triclinic HgAl2SeTe3 (No. 1) by PBEsol → unit-cell volume 210.6 Å³, number of formula units Z 1
tetragonal barium gadolinium niobate (No. 87) by HSE06+D3 → unit cell volume (Z = 2) 297.2 Å³, volume per atom 14.86 Å³
monoclinic CdBi2O (No. 10) by r²SCAN → cell volume V 586.3 Å³, number of atoms in the cell 24
orthorhombic Rh2RuTe6 (No. 62) by r²SCAN+rVV10 → conventional cell volume (Z = 4) 855.4 Å³
Ti3Sn (Cmcm) by r²SCAN → cell volume (Z = 4) 289.0 Å³
tetragonal Cd6FeO8 (No. 139) by r²SCAN → volume of the conventional unit cell 399.3 Å³, number of atoms in the cell 30
LaPdSn (P-6m2) by HSE06 → volume of the unit cell (3 atoms) 75.43 Å³, volume per atom 25.14 Å³
monoclinic Mn3FeO7(OH) (No. 8) by r²SCAN → volume of the conventional unit cell (26 atoms) 230.1 Å³
trigonal Zr2TiCo3NiSn3 (No. 156) by PBEsol → cell volume V (Z = 1) 164.6 Å³
trigonal C3Ge2Si (No. 156) by MACE-MPA-0 (machine-learned potential) → unit-cell volume (6 atoms) 70.66 Å³
tetragonal Nb5Rh5GaGe4 (No. 82) by r²SCAN → unit cell volume (Z = 2) 525.3 Å³, volume per atom 17.51 Å³
trigonal MnTi3Cl8 (No. 164) by r²SCAN+U+rVV10 → cell volume V (Z = 1) 275.6 Å³, volume per atom 22.97 Å³
orthorhombic Hf3SnO8 (No. 65) by r²SCAN → unit-cell volume 257.0 Å³, number of atoms in the cell 24
Hf3C2N (P-3m1) by r²SCAN+SOC → cell volume V 73.19 Å³, number of atoms in the cell 6
cubic K6BeSi8 (No. 205) by r²SCAN → volume of the conventional unit cell 1929 Å³, number of formula units Z 4
cubic VIr (No. 221) by PBEsol → unit cell volume 27.47 Å³, number of atoms in the cell 2, volume per atom 13.73 Å³
rhombohedral Pb2HoBiO6 (No. 146) by r²SCAN → conventional cell volume (hexagonal axes) 461.7 Å³, number of atoms in the cell 30
tetragonal NdRuSi (No. 129) by r²SCAN → conventional cell volume (Z = 2) 123.4 Å³, volume per atom 20.57 Å³
Cu3In2AlO6 (C2/m) by SevenNet-0 (machine-learned potential) → volume of the conventional unit cell (Z = 2) 308.3 Å³, volume per atom 12.85 Å³
In2Si5 (R-3m) by PET-OMat-S (machine-learned potential) → unit cell volume (hexagonal axes, Z = 3) 418.8 Å³, volume per atom 19.95 Å³
hexagonal RbHg(NO3)Br2 (No. 194) by r²SCAN+rVV10 → volume of the conventional unit cell (16 atoms) 354.7 Å³
orthorhombic BaGa2Se4 (No. 66) by r²SCAN+rVV10 → volume of the conventional unit cell (28 atoms) 801.9 Å³
hexagonal Cu3In (No. 194) by r²SCAN+rVV10 → volume of the conventional unit cell 109.1 Å³, number of atoms in the cell 8
Ta3S4 (P63/m) by PBE → unit cell volume 270.7 Å³, number of formula units Z 2